| crystal | space group | functional | calculated minimum direct band gap [eV] | bandgap calculated with spin–orbit coupling (SOC) [eV] |
|---|---|---|---|---|
| triclinic potassium thallium copper bromide KTlCuBr4 | P-1 | r2SCAN+U+rVV10 | 0.61 | 0.46 |